Computed values

NiPd (R-3m); SevenNet-l3i5 (machine-learned potential); unit cell volume (hexagonal axes) 80.55 Å³; number of atoms in the cell 6; volume per atom 13.42 Å³
BiSbS4 (No. 1); PET-OMAD-S+D3(BJ) (machine-learned potential); unit cell volume (12 atoms) 256.9 Å³; volume per atom 21.41 Å³
Mo2FeMgO8 (No. 13); r2SCAN+U; unit cell volume 264.5 Å³; number of atoms in the cell 24
Co2BeO4 (No. 227); HSEsol; conventional cell volume (56 atoms) 437.4 Å³
Zn3Hg2CdO6 (No. 8); DFT-LDA; unit cell volume 328.3 Å³; number of atoms in the cell 24
VOF (No. 5); r2SCAN+U; unit cell volume 527.5 Å³; number of atoms in the cell 48; volume per atom 10.99 Å³
Pb4CdSe5 (I4/mmm); GFN1-xTB (tight binding); conventional cell volume (20 atoms) 518.8 Å³
Ir2Cu (I4/mmm); optB88-vdW; cell volume 83.67 Å³; number of formula units Z 2
Ta2HfB2C2 (No. 166); r2SCAN meta-GGA; unit-cell volume (hexagonal axes) 222.0 Å³; number of formula units Z 3
LiCa2InAs2Te (C2/m); r2SCAN+rVV10; unit cell volume 709.5 Å³; number of formula units Z 4
PtRuW2 (No. 139); SevenNet-l3i5 (machine-learned potential); unit cell volume (Z = 2) 123.2 Å³
Al5Zn2Sr (No. 71); r2SCAN+D4; unit cell volume 302.0 Å³; number of formula units Z 2
AlIrZrBe (No. 216); HSE06 hybrid DFT; cell volume V 236.5 Å³; number of formula units Z 4; volume per atom 14.78 Å³
Au4NCl (No. 119); r2SCAN meta-GGA; unit-cell volume (Z = 2) 222.9 Å³; volume per atom 18.58 Å³
Fe5MnP (No. 123); r2SCAN meta-GGA (remark: doubtful: it relaxed to a cell whose proportions differ from the given one's by over 8%); unit cell volume (7 atoms) 90.39 Å³
hexagonal close-packed Mo; DFT (PBE); cell volume V (2 atoms) 32.25 Å³